Calculations on Li2O2 (P42/mnm) with r²SCAN yield a valence-band separation E_v1 − E_v2 of 0.42 eV.

With r²SCAN+rVV10, we obtain for NaICl2 (R-3m) a valence-band separation E_v1 − E_v2 of 0.00 eV.

With r²SCAN+rVV10, we obtain for ordered SnBr0.5Cl1.5 (C2/m) a valence-band separation E_v1 − E_v2 of 0.01 eV.

Calculations on CdCu2Rb2Cl6 (C2/m) with r²SCAN+rVV10 yield a valence-band separation E_v1 − E_v2 of 0.00 eV.

With r²SCAN+rVV10, we obtain for Ag3YCl6 (R-3) a valence-band separation E_v1 − E_v2 of 0.00 eV.

Calculations on SnBeAg2Se4 (I-42m) with r²SCAN+rVV10 yield a valence-band separation E_v1 − E_v2 of 0.00 eV.

Calculations on AuTlSe (Pmma) with r²SCAN+rVV10 yield a valence-band separation E_v1 − E_v2 of 0.33 eV.

Calculations on AuICl6 (P-1) with r²SCAN+rVV10 yield a valence-band separation E_v1 − E_v2 of 0.28 eV.

With r²SCAN, we obtain for BaGeWO6 (P-31c) a valence-band separation E_v1 − E_v2 of 0.14 eV.

Calculations on BiNbO4 (C2/c) with r²SCAN yield a valence-band separation E_v1 − E_v2 of 0.46 eV.

Calculations on HfTm2Cs2Te6 (C2/m) with r²SCAN+rVV10 yield a valence-band separation E_v1 − E_v2 of 0.00 eV.

Calculations on C3H9N9O2 (P21) with r²SCAN+rVV10 yield a valence-band separation E_v1 − E_v2 of 0.00 eV.

Calculations on TbLi2SbS4 (P2/m) with r²SCAN yield a valence-band separation E_v1 − E_v2 of 1.51 eV.

With r²SCAN+rVV10, we obtain for BiLiK2 (Cmcm) a valence-band separation E_v1 − E_v2 of 0.06 eV.

Calculations on NaVN2 (I-42d) with r²SCAN yield a valence-band separation E_v1 − E_v2 of 0.00 eV.

With r²SCAN+rVV10, we obtain for Sr3KBr7 (C2/m) a valence-band separation E_v1 − E_v2 of 0.26 eV.